Computed values

According to DFT-LDA, Na2TlPSe4 (I-42m) has a unit cell volume of 413.3 Å³ and a number of formula units Z of 2.
According to GGA-PBEsol, α-tantalum has a volume of the conventional unit cell (2 atoms) of 35.33 Å³.
At the r²SCAN level, Cr$_{2}$CoNi$_{3}$ (P2/c, No. 13) shows a unit cell volume of 136.0 Å³ and a number of atoms in the cell of 12.
According to r²SCAN, phenakite-type FLiBe has a volume of the unit cell (hexagonal axes) of 1356 Å³ and a number of formula units Z of 18.
At the SevenNet-0+D3(BJ) (machine-learned potential) level, InNH2 (P3m1) shows a unit cell volume of 54.75 Å³ and a number of atoms in the cell of 4.
At the MACE-MPA-0 (machine-learned potential) level, HgZn$_{2}$Te$_{3}$ (P6$_{3}$mc, No. 186) shows a cell volume V of 385.2 Å³ and a number of formula units Z of 2.
According to GGA-PBEsol, MnCo (P4/mmm, No. 123) has a conventional cell volume of 20.23 Å³ and a number of formula units Z of 1.
At the r2SCAN+U level, Pr2NpO4Se (R-3m) shows a cell volume V (hexagonal axes) of 420.2 Å³ and a number of atoms in the cell of 24.
According to GGA-PBE, SnWO$_{5}$ (Pm, No. 6) has a volume of the unit cell of 98.46 Å³ and a number of atoms in the cell of 7.
According to TM, MgAu$_{2}$Al (Fm-3m, No. 225) has a unit-cell volume of 262.2 Å³ and a number of formula units Z of 4.
At the HISS level, In$_{2}$Al$_{3}$AsP$_{4}$ (R3m, No. 160) shows a volume of the conventional unit cell (hexagonal axes) of 679.5 Å³ and a number of formula units Z of 3.
At the r²SCAN level, Li$_{2}$TaNbO$_{6}$ (R3, No. 146) shows a unit cell volume (hexagonal axes) of 316.1 Å³, a number of atoms in the cell of 30 and a volume per atom of 10.54 Å³.
At the r2SCAN-L level, Zn$_{2}$SSe (R3m, No. 160) shows a volume of the unit cell (hexagonal axes) of 255.1 Å³, a number of formula units Z of 3 and a volume per atom of 21.26 Å³.
According to HSE, SrZn$_{2}$AlGe (I4mm, No. 107) has a volume of the conventional unit cell of 207.7 Å³ and a number of atoms in the cell of 10.
According to r²SCAN, PrCu2In (Fm-3m) has a volume of the conventional unit cell (16 atoms) of 311.4 Å³.
At the MEAM (force field) level, silicon carbide (P-6m2, No. 187) shows a unit-cell volume (Z = 2) of 39.29 Å³.
At the HSE level, BaPt$_{2}$BAs (I4mm, No. 107) shows a volume of the conventional unit cell (Z = 2) of 200.4 Å³.
According to rev-vdW-DF2, zirconium tritelluride (P2$_{1}$/m, No. 11) has a conventional cell volume (Z = 2) of 232.9 Å³.
At the r2SCAN+rVV10 level, Y$_{8}$BTe$_{3}$Se$_{3}$ (R-3m, No. 166) shows a unit cell volume (hexagonal axes, 45 atoms) of 1231 Å³.
According to r²SCAN, Y$_{6}$Rh$_{2}$S (P2$_{1}$/c, No. 14) has a unit cell volume (Z = 2) of 467.8 Å³ and a volume per atom of 25.99 Å³.
At the WC level, Y$_{4}$PSe$_{2}$S (P2/m, No. 10) shows a unit-cell volume of 177.8 Å³ and a number of formula units Z of 1.
At the PET-OMAD-S (machine-learned potential) level, InGaAlSb$_{3}$ (Cm, No. 8) shows a unit cell volume (12 atoms) of 367.3 Å³.
According to r²SCAN, TaNbZn$_{4}$ (F-43m, No. 216) has a volume of the unit cell of 350.9 Å³, a number of formula units Z of 4 and a volume per atom of 14.62 Å³.
According to HSE03, ω-niobium (P6/mmm, No. 191) has a volume of the unit cell of 54.63 Å³ and a number of atoms in the cell of 3.